Calculated properties

PdNiP (space group P-62m, hexagonal); DFT-r2SCAN (remark: the crystal is unstable); energy released in the reaction with solid sulfur 1.10 eV per S atom